First-principles data

KNa$_{2}$PSe$_{4}$ (P$\bar{4}$2$_{1}$c) was studied in r2SCAN+rVV10, where its ΔE$_{f}$ equals -0.96 eV per atom.
Within DFT (r2SCAN), TaNbW6 (Cmmm) is found to have a ΔE$_{f}$ of -0.07 eV per atom.
Within r2SCAN+rVV10, Ag$_{2}$ScSbO$_{5}$ (P3) is found to have a ΔE$_{f}$ of -1.76 eV per atom.
C$_{10}$H$_{16}$N$_{2}$O$_{8}$Pd (P1) was studied in r2SCAN+rVV10, where its ΔE$_{f}$ equals -0.58 eV per atom.
Within DFT (r2SCAN), Zr8Cu3Ag (P4/mmm) is found to have a ΔE$_{f}$ of -0.12 eV per atom.
YGaSnBr$_{6}$ (P4$_{2}$nm) was studied in r2SCAN+rVV10, where its ΔE$_{f}$ equals -1.29 eV per atom.
Within hybrid DFT (HSE06), NaP$_{3}$O$_{8}$ (C2/m) is found to have a ΔE$_{f}$ of -2.19 eV per atom.
BaAuIn$_{5}$ (P4/mmm) was studied in DFT (r2SCAN), where its ΔE$_{f}$ equals -0.34 eV per atom.
Within MACE-MPA-0 (machine-learned potential), Li$_{2}$BaCaSb$_{2}$ (P$\bar{3}$m1) is found to have a ΔE$_{f}$ of -0.95 eV per atom.
TiSe$_{2}$Br$_{2}$ (C2/m) was studied in vdW-DF-C09, where its ΔE$_{f}$ equals -1.25 eV per atom.
MgCd$_{2}$Sn$_{2}$S$_{5}$ (R$\bar{3}$m) was studied in revTPSS (remark: doubtful: it includes the strain energy of another functional's geometry), where its ΔE$_{f}$ equals -0.68 eV per atom.
Within DFT (r2SCAN), Li2DyErS4 (P2/m) is found to have a ΔE$_{f}$ of -2.13 eV per atom.